r²SCAN+rVV10 run on I41/amd ZrSiO4(110) on Fm-3m TiN(100) (remark: this method missed its lab check) finished: film-normal component of the film material's bulk static dielectric tensor = 12.5, bulk high-frequency dielectric constant of the film material along the film normal = 3.83